DFT results

LiV2O5 [Pnma] by r²SCAN+U → cell volume V 370.2 Å³, number of formula units Z 4